At the PBEsol level, Zr2Pd (Fmmm, #69) shows a unit cell volume of 233.0 Å³ and a number of formula units Z of 4.